Ni4Cu5Al3 in P3m1 by HSE06 hybrid DFT => density of states within about 0.4 eV of the Fermi level 0.317 states/eV per atom
NbO(AsO<sub>4</sub>) in P4/n, W<sub>Nb</sub> by HSE06 hybrid DFT => transition level above valence band (+1/0) 3.57 eV, transition level below conduction band (+1/0) 1.26 eV, transition level above valence band (0/-1) 4.00 eV, transition level below conduction band (0/-1) 0.84 eV